Computed values

Crystal & Space group & Case & Functional & v_median of heat-carrying phonons [km s⁻¹] \\
\hline
GeO2 & Ama2 & calculated at 600 K & r²SCAN & 2.5 \\